Calculated properties

When Ag5TiS4 (P-1) is calculated with r²SCAN+rVV10, the unit cell volume is 1130 Å³ and the number of formula units Z is 6.